| crystal | symmetry | functional | result | measured |
|---|---|---|---|---|
| BaMgGa3 | I-4m2 | r2SCAN | shear modulus 34.6 GPa; elastic modulus (E) 83.5 GPa; Poisson's ratio 0.21; theoretical density 5.20 g/cm³; B 47.2 GPa; universal elastic anisotropy (A_U) 0.38 | - |
| As6 B16 Cr3 V33 | C2 | r2SCAN | shear modulus 187.4 GPa; elastic modulus (E) 448 GPa | - |
| Ag7 Gd1 Hg1 Se8 Sn3 Te4 | P1 | r2SCAN+rVV10 | shear modulus 11 GPa; elastic modulus (E) 29 GPa | - |
| silicon ditelluride (SiTe2) | I-42d | r2SCAN+rVV10 | shear modulus 12 GPa; elastic modulus (E) 30 GPa | - |
| Ir6 Sc5 Zn1 | Immm | r2SCAN | shear modulus 82.7 GPa; elastic modulus (E) 216 GPa; Poisson's ratio 0.30; theoretical density 12.5 g/cm³; B 184 GPa; universal elastic anisotropy (A_U) 0.09 | - |
| Rh12 Si6 Sr1 | R-3m | r2SCAN | shear modulus 59.9 GPa; elastic modulus (E) 161 GPa; Poisson's ratio 0.34; theoretical density 8.57 g/cm³; B 169 GPa; universal elastic anisotropy (A_U) 1.3 | - |
| Bi3 Rh1 Se8 Y12 | C2/m | r2SCAN | shear modulus 42 GPa; elastic modulus (E) 104 GPa | - |
| Bi1 In4 Te2 | C2/m | r2SCAN+rVV10 | shear modulus 9.6 GPa; elastic modulus (E) 26.3 GPa; Poisson's ratio 0.37; theoretical density 6.71 g/cm³; B 32.4 GPa; universal elastic anisotropy (A_U) 3.0 | - |
| manganese(II) pyroarsenate (Mn2As2O7) | C2/m | r2SCAN+U | shear modulus 43 GPa; elastic modulus (E) 114 GPa | - |
| Ba3 O9 Ru2 | Cmcm | r2SCAN | shear modulus 18 GPa; elastic modulus (E) 49 GPa | - |
| Cu4 Mg1 Zr3 | I4/mmm | r2SCAN | shear modulus 30.8 GPa; elastic modulus (E) 84.9 GPa; Poisson's ratio 0.38; theoretical density 6.86 g/cm³; B 116 GPa; universal elastic anisotropy (A_U) 0.70 | - |
| BeAl2SiO6 | P21/c | r2SCAN | shear modulus 141 GPa; elastic modulus (E) 346 GPa | - |
| Mn6(PO4)4·H2O | Cc | r2SCAN+U | shear modulus 36.5 GPa; elastic modulus (E) 98.1 GPa; Poisson's ratio 0.34; theoretical density 3.63 g/cm³; B 104 GPa; universal elastic anisotropy (A_U) 0.25 | - |
| Si1 Te1 Th1 | I4/mmm | r2SCAN | shear modulus 44 GPa; elastic modulus (E) 111 GPa | - |
| LiDy4Se5 | I4/m | r2SCAN | shear modulus 43 GPa; elastic modulus (E) 108 GPa | - |
| Zn4GaAl4 | I4/mmm | r2SCAN | shear modulus 20.1 GPa; elastic modulus (E) 55.9 GPa; Poisson's ratio 0.39; theoretical density 5.23 g/cm³; B 85.1 GPa; universal elastic anisotropy (A_U) 0.61 | - |
| Cr1 Mn1 P1 | P-62m | r2SCAN | shear modulus 59.2 GPa; elastic modulus (E) 142 GPa; Poisson's ratio 0.20; theoretical density 5.60 g/cm³; B 79.0 GPa; universal elastic anisotropy (A_U) 0.01 | - |
| Ag2 Al1 Cu1 Y4 | R-3m | r2SCAN | shear modulus 27.8 GPa; elastic modulus (E) 73.9 GPa; Poisson's ratio 0.33; theoretical density 5.94 g/cm³; B 71.0 GPa; universal elastic anisotropy (A_U) 0.62 | - |
| CaFeOSe | Cmc21 | r2SCAN | shear modulus 31 GPa; elastic modulus (E) 80 GPa | - |
| Hf1 N2 Y1 | R-3m | r2SCAN | shear modulus 164 GPa; elastic modulus (E) 396 GPa; Poisson's ratio 0.20; theoretical density 9.52 g/cm³; B 223 GPa; universal elastic anisotropy (A_U) 0.05 | - |
| Sc7SiS5 | Cmcm | r2SCAN | shear modulus 56 GPa; elastic modulus (E) 141 GPa | - |
| Ag1 I3 O9 Pd1 | P-1 | r2SCAN | shear modulus 9.6 GPa; elastic modulus (E) 25.7 GPa; Poisson's ratio 0.34; theoretical density 5.56 g/cm³; B 25.1 GPa; universal elastic anisotropy (A_U) 5.0 | - |
| Sc4Ni2In5 | P2/m | r2SCAN | shear modulus 44.4 GPa; elastic modulus (E) 112 GPa; Poisson's ratio 0.26; theoretical density 6.48 g/cm³; B 78.4 GPa; universal elastic anisotropy (A_U) 0.25 | - |
| Bi1 Mn1 O4 | I41/amd | r2SCAN+U | shear modulus 37.7 GPa; elastic modulus (E) 102 GPa; Poisson's ratio 0.35; theoretical density 6.49 g/cm³; B 110 GPa; universal elastic anisotropy (A_U) 4.3 | - |
| Nb4AlC3 MAX phase | - | r2SCAN | shear modulus 154 GPa; elastic modulus (E) 376 GPa | shear modulus 127 GPa (413 MAX phase), Young's modulus 306 GPa (413 MAX phase) |
| N8 Si3 Ta4 | P63/mmc | r2SCAN | shear modulus 245 GPa; elastic modulus (E) 582 GPa | - |
| Al1 Cd1 Zr2 | P4/mmm | r2SCAN | shear modulus 39 GPa; elastic modulus (E) 103 GPa | - |
| Sc5 Zr3 | Pmn21 | r2SCAN | shear modulus 37.7 GPa; elastic modulus (E) 95.7 GPa; Poisson's ratio 0.27; theoretical density 4.28 g/cm³; B 69.1 GPa; universal elastic anisotropy (A_U) 0.04 | - |
| Cu2 In5 Sc4 | P2/m | r2SCAN | shear modulus 44.4 GPa; elastic modulus (E) 112 GPa; Poisson's ratio 0.26; theoretical density 6.41 g/cm³; B 75.6 GPa; universal elastic anisotropy (A_U) 0.61 | - |
| Hg3(SO4)2(OH)2·H2O | C2/c | r2SCAN+rVV10 | shear modulus 17.5 GPa; elastic modulus (E) 47.1 GPa; Poisson's ratio 0.34; theoretical density 6.30 g/cm³; B 47.9 GPa; universal elastic anisotropy (A_U) 0.99 | Hg(OH)2(HgSO4)2(H2O) (monoclinic): density 6.17 g/cm³ (from X-ray cell) |
| CaPtGaAl2 | I4mm | r2SCAN | shear modulus 40.2 GPa; elastic modulus (E) 104 GPa; Poisson's ratio 0.30; theoretical density 6.21 g/cm³; B 86.1 GPa; universal elastic anisotropy (A_U) 0.18 | - |
| YRhIrGe2 | I-4m2 | r2SCAN | shear modulus 79.9 GPa; elastic modulus (E) 205 GPa; Poisson's ratio 0.28; theoretical density 10.1 g/cm³; B 156 GPa; universal elastic anisotropy (A_U) 0.14 | - |